First-principles data

Crystal & Space group & Theory & σ_abs/V for a small spherical nanoparticle in water at λ = 400–700 nm [μm²/μm³] & σ_abs/V for a small spherical nanoparticle in water at λ = 700–1350 nm [μm²/μm³] \\
\hline
LaMg6Zn2 & P4/mmm & r²SCAN & 10 & 3.4 \\